| Formula | Symmetry | System | Theory | Remark | Result |
|---|---|---|---|---|---|
| LuIr | P63/mmc | +1.2% uniaxial strain along [0001] | r2SCAN | - | electronic DOS in a window of about ±0.2 eV centered on the Fermi energy 0.903 states/eV per atom; average band velocity magnitude at EF 3.445 10⁵ m/s; strain energy Es 0.585 meV atom⁻¹; σ_uniaxial (tensile > 0) 0.790 GPa |
| In1 Y1 Zr1 | P63/mmc, no. 194 | in the unit cell of ScZrIn | HSE06 | - | electronic DOS in a window of about ±0.2 eV centered on the Fermi energy 0.982 states/eV per atom |
| Ag1 Mg1 Pd1 Zr1 | F-43m, no. 216 | - | r2SCAN+SOC | - | electronic DOS in a window of about ±0.2 eV centered on the Fermi energy 0.731 states/eV per atom; average band velocity magnitude at EF 4.218 10⁵ m/s |
| 3R-tantalum(IV) selenide | - | - | HISS | - | electronic DOS in a window of about ±0.2 eV centered on the Fermi energy 0.629 states/eV per atom; average band velocity magnitude at EF 3.373 10⁵ m/s |
| Hf2 Se2 Te4 Zr1 | P3m1, no. 156 | +1.6% axial strain along [11-20] at fixed cross-section | rVV10 | - | electronic DOS in a window of about ±0.2 eV centered on the Fermi energy 0.222 states/eV per atom; strain energy Es 1.644 meV atom⁻¹; σ_uniaxial (tensile > 0) 1.204 GPa |
| Ta3Nb4Rh | P4/mmm | (110) surface, 6.9 Å film | r2SCAN | - | electronic DOS in a window of about ±0.2 eV centered on the Fermi energy 1.260 states/eV per atom |
| V5Al2 | C2/m | (001) surface, 6.6 Å film | PBEsol | - | electronic DOS in a window of about ±0.2 eV centered on the Fermi energy 1.273 states/eV per atom |
| Co2 Rh3 Ru3 | Pmm2, no. 25 | external pressure of 7.5 GPa | PBEsol | - | electronic DOS in a window of about ±0.2 eV centered on the Fermi energy 1.208 states/eV per atom; electron spin polarization in an energy window around EF 2.45 %; maximum site-projected spin moment 1.141 μ_B |
| Au2 La1 Li2 | I4/mmm, no. 139 | (001) in-plane biaxial strain of -1.6% | HISS+SOC | - | electronic DOS in a window of about ±0.2 eV centered on the Fermi energy 0.360 states/eV per atom |
| VTaCSe2 | P3m1 | sheet, 2 layers | HSE06+D3(BJ) | - | electronic DOS in a window of about ±0.2 eV centered on the Fermi energy 0.174 states/eV per atom |
| MoB | I41/amd | -0.8% biaxial strain in the (100) plane | OFR2 | - | electronic DOS in a window of about ±0.2 eV centered on the Fermi energy 0.333 states/eV per atom; strain energy Es 2.752 meV atom⁻¹; ⟨σ∥⟩ (tension positive) -5.099 GPa |
| PdAu | P-3m1 | - | r2SCAN+SOC | - | electronic DOS in a window of about ±0.2 eV centered on the Fermi energy 0.926 states/eV per atom; average band velocity magnitude at EF 3.688 10⁵ m/s |
| Ca2FePbO6 | I4/m | - | LDA+SOC | not the ground state | electronic DOS in a window of about ±0.2 eV centered on the Fermi energy 0.546 states/eV per atom; maximum site-projected spin moment 1.835 μ_B; maximum on-site orbital magnetic moment (absolute value) 0.072 μ_B |
| N3 Y1 Zr2 | I4/mmm, no. 139 | (001) in-plane biaxial strain of +0.5% | r2SCAN+SOC | - | electronic DOS in a window of about ±0.2 eV centered on the Fermi energy 0.265 states/eV per atom; strain energy Es 1.039 meV atom⁻¹; ⟨σ∥⟩ (tension positive) 2.553 GPa |
| CaCuAsF | P4/nmm | - | HSEsol | doubtful | electronic DOS in a window of about ±0.2 eV centered on the Fermi energy 0.216 states/eV per atom |
| SrMg4Ga2 | Cmmm | (100) surface, 11.3 Å film | MS0 | - | electronic DOS in a window of about ±0.2 eV centered on the Fermi energy 0.546 states/eV per atom |